| Crystal | Space group | System | Functional | Result |
|---|---|---|---|---|
| Sr3DyRhO6 | R-3c | at 300 K | r2SCAN | phonon frequency below which 50% of the heat is carried for a grain size of 100 nm 81 cm⁻¹; phonon frequency below which 90% of the heat is carried for a grain size of 100 nm 197 cm⁻¹ |
| B2Ca2GeO7 | P-42_1m | 600 K | r2SCAN | phonon frequency below which 50% of the heat is carried for a grain size of 100 nm 94 cm⁻¹; phonon frequency below which 90% of the heat is carried for a grain size of 100 nm 260 cm⁻¹ |
| Ga2GeO5 | Cmcm | at 300 K | r2SCAN | phonon frequency below which 50% of the heat is carried for a grain size of 100 nm 109 cm⁻¹; phonon frequency below which 90% of the heat is carried for a grain size of 100 nm 377 cm⁻¹ |
| Co2O7P2 | P2_1/c | 300 K | r²SCAN+U | phonon frequency below which 50% of the heat is carried for a grain size of 100 nm 93 cm⁻¹; phonon frequency below which 90% of the heat is carried for a grain size of 100 nm 307 cm⁻¹ |
| BaAl2O4 | Ama2 | at 300 K | r2SCAN | phonon frequency below which 50% of the heat is carried for a grain size of 100 nm 231 cm⁻¹; phonon frequency below which 90% of the heat is carried for a grain size of 100 nm 559 cm⁻¹ |
| Mn3PS8 | R-3m | at 600 K | r²SCAN+rVV10 | phonon frequency below which 50% of the heat is carried for a grain size of 100 nm 107 cm⁻¹; phonon frequency below which 90% of the heat is carried for a grain size of 100 nm 207 cm⁻¹ |
| GeIrS | P2_1/c | 600 K | r2SCAN | phonon frequency below which 50% of the heat is carried for a grain size of 100 nm 82 cm⁻¹; phonon frequency below which 90% of the heat is carried for a grain size of 100 nm 131 cm⁻¹ |
| MnO11Rb2U3 | R-3c | 600 K | r²SCAN+U | phonon frequency below which 50% of the heat is carried for a grain size of 100 nm 53 cm⁻¹; phonon frequency below which 90% of the heat is carried for a grain size of 100 nm 661 cm⁻¹ |
| InO9P3 | Cc | 300 K | r2SCAN | phonon frequency below which 50% of the heat is carried for a grain size of 100 nm 53 cm⁻¹; phonon frequency below which 90% of the heat is carried for a grain size of 100 nm 355 cm⁻¹ |
| Cu2GeNiO4 | P2/m | 600 K | r²SCAN+U | phonon frequency below which 50% of the heat is carried for a grain size of 100 nm 137 cm⁻¹; phonon frequency below which 90% of the heat is carried for a grain size of 100 nm 305 cm⁻¹ |
| Cu2Ga2Te3Se | C2 | at 300 K | r²SCAN+rVV10 | phonon frequency below which 50% of the heat is carried for a grain size of 100 nm 48 cm⁻¹; phonon frequency below which 90% of the heat is carried for a grain size of 100 nm 97 cm⁻¹ |
| N2NiSr2 | I4/mmm | 300 K | r2SCAN | phonon frequency below which 50% of the heat is carried for a grain size of 100 nm 98 cm⁻¹; phonon frequency below which 90% of the heat is carried for a grain size of 100 nm 160 cm⁻¹ |
| Cu2Al2Te3S | C2 | at 600 K | r²SCAN+rVV10 | phonon frequency below which 50% of the heat is carried for a grain size of 100 nm 44 cm⁻¹; phonon frequency below which 90% of the heat is carried for a grain size of 100 nm 83 cm⁻¹ |
| CrIrO6Sn | P4_2nm | 600 K | r²SCAN+U | phonon frequency below which 50% of the heat is carried for a grain size of 100 nm 101 cm⁻¹; phonon frequency below which 90% of the heat is carried for a grain size of 100 nm 220 cm⁻¹ |
| rhombohedral ClOY | - | 600 K | r²SCAN+rVV10 | phonon frequency below which 50% of the heat is carried for a grain size of 100 nm 95 cm⁻¹; phonon frequency below which 90% of the heat is carried for a grain size of 100 nm 174 cm⁻¹ |
| P2Sr2Zn | Cmc2_1 | 300 K | r²SCAN+rVV10 | phonon frequency below which 50% of the heat is carried for a grain size of 100 nm 67 cm⁻¹; phonon frequency below which 90% of the heat is carried for a grain size of 100 nm 162 cm⁻¹ |
| CaMn4O12Y3 | Pm | 600 K | r²SCAN+U | phonon frequency below which 50% of the heat is carried for a grain size of 100 nm 85 cm⁻¹; phonon frequency below which 90% of the heat is carried for a grain size of 100 nm 362 cm⁻¹ |
| O7P2Ru | P-1 | 300 K | r2SCAN | phonon frequency below which 50% of the heat is carried for a grain size of 100 nm 90 cm⁻¹; phonon frequency below which 90% of the heat is carried for a grain size of 100 nm 232 cm⁻¹ |
| F6MgZn2 | P4_2/mnm | 300 K | r2SCAN | phonon frequency below which 50% of the heat is carried for a grain size of 100 nm 91 cm⁻¹; phonon frequency below which 90% of the heat is carried for a grain size of 100 nm 217 cm⁻¹ |
| GeNb2O6 | Cc | at 600 K | r2SCAN | phonon frequency below which 50% of the heat is carried for a grain size of 100 nm 64 cm⁻¹; phonon frequency below which 90% of the heat is carried for a grain size of 100 nm 318 cm⁻¹ |
| Sr2ZrSnO6 | P21/c | at 300 K | r2SCAN | phonon frequency below which 50% of the heat is carried for a grain size of 100 nm 86 cm⁻¹; phonon frequency below which 90% of the heat is carried for a grain size of 100 nm 329 cm⁻¹ |
| Rb2Se2Te | Cmc2_1 | 300 K | r²SCAN+rVV10 | phonon frequency below which 50% of the heat is carried for a grain size of 100 nm 33 cm⁻¹; phonon frequency below which 90% of the heat is carried for a grain size of 100 nm 86 cm⁻¹ |
| CaCu2O4 | Pmna | 600 K | r2SCAN | phonon frequency below which 50% of the heat is carried for a grain size of 100 nm 92 cm⁻¹; phonon frequency below which 90% of the heat is carried for a grain size of 100 nm 281 cm⁻¹ |
| melilite-type Be2GeO7Pr2 | - | 300 K | r2SCAN | phonon frequency below which 50% of the heat is carried for a grain size of 100 nm 74 cm⁻¹; phonon frequency below which 90% of the heat is carried for a grain size of 100 nm 211 cm⁻¹ |
| La2OSe2 | Pnma | 600 K | r²SCAN+rVV10 | phonon frequency below which 50% of the heat is carried for a grain size of 100 nm 48 cm⁻¹; phonon frequency below which 90% of the heat is carried for a grain size of 100 nm 146 cm⁻¹ |
| CaY2Te4 | P2/m | at 600 K | r²SCAN+rVV10 | phonon frequency below which 50% of the heat is carried for a grain size of 100 nm 53 cm⁻¹; phonon frequency below which 90% of the heat is carried for a grain size of 100 nm 120 cm⁻¹ |
| CuHfSe3Tl | Cmcm | 300 K | r2SCAN | phonon frequency below which 50% of the heat is carried for a grain size of 100 nm 62 cm⁻¹; phonon frequency below which 90% of the heat is carried for a grain size of 100 nm 130 cm⁻¹ |
| Mn2O6V | P4_2/mnm | 600 K | r²SCAN+U | phonon frequency below which 50% of the heat is carried for a grain size of 100 nm 158 cm⁻¹; phonon frequency below which 90% of the heat is carried for a grain size of 100 nm 340 cm⁻¹ |
| Ca3SSe2 | P-3m1 | 300 K | r²SCAN+rVV10 | phonon frequency below which 50% of the heat is carried for a grain size of 100 nm 98 cm⁻¹; phonon frequency below which 90% of the heat is carried for a grain size of 100 nm 177 cm⁻¹ |
| AsGe | R3m | 600 K | r²SCAN+rVV10 | phonon frequency below which 50% of the heat is carried for a grain size of 100 nm 74 cm⁻¹; phonon frequency below which 90% of the heat is carried for a grain size of 100 nm 116 cm⁻¹ |
| gamma′-O5V2 | - | 300 K | r2SCAN | phonon frequency below which 50% of the heat is carried for a grain size of 100 nm 68 cm⁻¹; phonon frequency below which 90% of the heat is carried for a grain size of 100 nm 341 cm⁻¹ |
| bartelkeite (PbFeGe3O7(OH)2·H2O) | - | 300 K | r²SCAN+U | phonon frequency below which 50% of the heat is carried for a grain size of 100 nm 60 cm⁻¹ |